Simulation summary

Crystal & Space group & Theory & Result \\
\hline
CaRuInGe$_{2}$ & No. 59 & r2SCAN meta-GGA & conventional cell volume (Z = 4) 415.2 Å³ \\
Rh$_{7}$WSe$_{36}$Cl$_{24}$ & No. 1 & r2SCAN+rVV10 & cell volume 1774 Å³; number of formula units Z 1 \\